Computed values

crystal	symmetry	functional	result
RuCoAg2Al6	P3m1	HSE12	unit cell volume 157.0 Å³; number of atoms in the cell 10
AuLi2Br	Fm-3m	HSEsol	cell volume (Z = 4) 304.8 Å³; volume per atom 19.05 Å³
Al3NiPtTi	Amm2	PET-OMat-S (machine-learned potential)	unit cell volume 171.9 Å³; number of atoms in the cell 12; volume per atom 14.32 Å³
L12 PtFe3	-	MACE-MPA-0 (machine-learned potential)	unit cell volume 52.34 Å³; number of formula units Z 1